* CsCl-type cobalt monoaluminide: MEAM (force field) cell volume (Z = 1) 23.37 Å³
* orthorhombic ZrAuLi$_2$ (Pmm2, no. 25): r2SCAN unit cell volume (Z = 1) 73.26 Å³
* cubic titanium disulphide: r2SCAN unit cell volume (48 atoms) 944.9 Å³
* chalcopyrite copper aluminum selenide: r2SCAN volume of the conventional unit cell (Z = 4) 345.8 Å³
* tetragonal Rb$_2$RuClBr$_5$ (I4mm, no. 107): optB88-vdW unit cell volume (18 atoms) 540.1 Å³
* monoclinic Bi$_5$SbS$_3$Te$_6$ (Cm, no. 8): rVV10 cell volume 988.9 Å³, number of formula units Z 2, volume per atom 32.96 Å³
* TaMoGe2Si2 (I41md): AM05 volume of the unit cell 348.8 Å³, number of atoms in the cell 24
* rhombohedral caesium iodate (R3m, no. 160): rVV10 cell volume (hexagonal axes, 15 atoms) 303.2 Å³
* monoclinic Zr$_4$Ir$_7$Co (C2/m, no. 12): PET-OMat-S (machine-learned potential) cell volume (24 atoms) 399.1 Å³
* rhombohedral Bi$_2$RuAlO$_6$ (R$\bar{3}$, no. 148): PET-OMat-S (machine-learned potential) unit cell volume (hexagonal axes, Z = 3) 357.8 Å³
* Zr3Mn2Ni6 (Pmmn): PBE unit-cell volume (22 atoms) 310.2 Å³
* Zr4AuIn3 (P4/mmm): r2SCAN+SOC unit cell volume (Z = 1) 170.2 Å³
* rhombohedral nickel(III) fluoride (R$\bar{3}$c, no. 167): r2SCAN volume of the conventional unit cell (hexagonal axes) 255.6 Å³, number of formula units Z 6
* orthorhombic Cs$_2$Pb$_2$Cl$_3$Br$_3$ (Pmm2, no. 25): SevenNet-l3i5 (machine-learned potential) unit cell volume 406.8 Å³, number of atoms in the cell 10
* Ca2Ti2SnO8 (C2/m): r2SCAN unit cell volume 337.4 Å³, number of atoms in the cell 26, volume per atom 12.98 Å³
* VNi5Cu2 (I4/mmm): MACE-MPA-0 (machine-learned potential) cell volume V 182.3 Å³, number of atoms in the cell 16
* Mg3Y3CuSi2 (P-62m): LDA cell volume 179.7 Å³, number of formula units Z 1
* trigonal In$_3$Zr$_9$N$_{10}$ (P$\bar{3}$m1, no. 164): r2SCAN unit cell volume (Z = 1) 311.1 Å³
* orthorhombic calcium titanium trioxide (Cmcm, no. 63): SevenNet-l3i5 (machine-learned potential) cell volume (Z = 8) 459.8 Å³
* tetragonal Ag$_3$YGa$_2$Se$_6$ (I$\bar{4}$, no. 82): r2SCAN volume of the unit cell 1280 Å³, number of atoms in the cell 48, volume per atom 26.67 Å³
* ZrCoRuAl (P42/mmc): r2SCAN cell volume (Z = 8) 468.8 Å³
* orthorhombic KLaNb$_2$O$_7$ (Amm2, no. 38): r2SCAN+rVV10 cell volume (Z = 2) 329.3 Å³, volume per atom 14.97 Å³
* LiScZr2O6 (R3): PBEsol unit-cell volume (hexagonal axes) 355.1 Å³, number of atoms in the cell 30
* rhombohedral In$_5$Ga$_2$P$_7$ (R3m, no. 160): PBEsol volume of the conventional unit cell (hexagonal axes) 1003 Å³, number of formula units Z 3, volume per atom 23.87 Å³
* NiAs-type RhBi: r2SCAN unit cell volume (4 atoms) 84.08 Å³
* WMoTe4 (P-6m2): optB88-vdW cell volume 163.1 Å³, number of formula units Z 1
* tetragonal Mn(NH$_2$)$_2$ (P4$_2$/nmc, no. 137): r2SCAN+rVV10 unit cell volume (56 atoms) 481.6 Å³
* YNiGe2 (Cmcm): MACE-MPA-0 (machine-learned potential) unit cell volume 289.1 Å³, number of atoms in the cell 16
* tetragonal La$_4$Nb$_3$O$_{12}$(AsO$_4$) (P$\bar{4}$, no. 81): r2SCAN unit-cell volume 335.8 Å³, number of atoms in the cell 24
* tetragonal Cr$_7$Ru (I4/mmm, no. 139): r2SCAN (remark: doubtful) unit cell volume 209.3 Å³, number of atoms in the cell 16
* HfN (P63/mmc): SevenNet-l3i5 (machine-learned potential) volume of the conventional unit cell 46.77 Å³, number of atoms in the cell 4
* L21 Ru$_2$MnSi: optB86b-vdW unit cell volume 203.5 Å³, number of formula units Z 4